First-principles data

AgGe2AsS6 [C2/c] | r2SCAN | bulk elastic modulus: 33 GPa
RhBe2B [Pnma] | r2SCAN | bulk elastic modulus: 212 GPa
Ca5Zn6 [Cmmm] | r2SCAN | bulk elastic modulus: 36 GPa
rock salt indium(III) arsenide | r2SCAN | bulk elastic modulus: 72 GPa; vs measured: bulk modulus 40.6 GPa (rock-salt, high-pressure phase, extrapolated to zero pressure, EDXD)
Pt5GaSn [P4/mmm] | r2SCAN | bulk elastic modulus: 197 GPa
InSbS [C2/m] | r2SCAN+D3(BJ) | bulk elastic modulus: 19 GPa
AuBiOTe [Cmme] | MACE-MPA-0 (machine-learned potential) | bulk elastic modulus: 68 GPa
Sr2PtGe3 [Pmm2] | r2SCAN | bulk elastic modulus: 61 GPa
YPt4In6 [I-42m] | r2SCAN | bulk elastic modulus: 110 GPa
CoNi4Zn2Si8 [R-3m] | PBEsol | bulk elastic modulus: 164 GPa
Ni5B3 [I4/mcm] | r2SCAN | bulk elastic modulus: 271 GPa
SrPb2O2Cl2 [C2/m] | vdW-DF-cx | bulk elastic modulus: 27 GPa